First-principles data

Calculations on the CsCl-type TmTl(111)/orthorhombic InS(010) interface with r2SCAN+rVV10 yield a shortest film–substrate distance of 2.52 Å and an interface dipole of -3.23 eV. Calculations on the orthorhombic Cr$_{3}$C$_{2}$(001)/trigonal Si$_{3}$N$_{4}$(10-10) interface with r2SCAN+rVV10 yield a shortest film–substrate distance of 1.83 Å and an interface dipole of -1.35 eV. With r2SCAN+rVV10, we obtain for the tetragonal TiAl(110)/orthorhombic SrBi$_{2}$Ta$_{2}$O$_{9}$(100) interface a shortest film–substrate distance of 1.75 Å and an interface dipole of -1.95 eV. With r2SCAN+rVV10, we obtain for the tetragonal AlInAs$_{2}$(001) [zincblende (100)]/cubic CuBr(100) interface, fit 2 a shortest cross-interface distance d$_{min}$ of 2.28 Å. Calculations on Fm-3m NbN(100) on P63/mmc SrAgP(10-14) with r2SCAN+rVV10 yield a shortest film–substrate distance of 2.27 Å and an interface dipole of 0.19 eV. Calculations on the δ-NbN(100)/orthorhombic TcP$_{3}$(100) interface with r2SCAN+rVV10 yield a shortest film–substrate distance of 2.49 Å and an interface dipole of -1.53 eV. With r2SCAN+rVV10, we obtain for the orthorhombic Sr$_{2}$In$_{2}$O$_{5}$(100)/tetragonal InGaP$_{2}$(100) [zincblende (110)] interface a shortest film–substrate distance of 2.06 Å. Calculations on the fcc Au(111)/fluorite CaF$_{2}$(111) interface with r2SCAN+rVV10 yield a shortest film–substrate distance of 2.81 Å and an interface dipole of 0.53 eV. With r2SCAN+rVV10, we obtain for I-42d MgGeP2(001) on I-43m Li3NbO4(100) a shortest film–substrate distance of 1.73 Å. With r2SCAN+rVV10, we obtain for the tetragonal Mo$_{5}$Si$_{3}$(110)/orthorhombic CrSBr(001) interface a shortest film–substrate distance of 2.69 Å and an interface dipole of -0.93 eV. With r2SCAN+rVV10, we obtain for the cubic SrMnO$_{3}$(110)/cubic BP(110) interface a shortest film–substrate distance of 1.41 Å and an interface dipole of 0.0515 eV. With r2SCAN+rVV10, we obtain for the orthorhombic Fe$_{3}$C(110)/rhombohedral KYS$_{2}$(10-14) interface a shortest film–substrate distance of 2.25 Å and an interface dipole of 1.32 eV.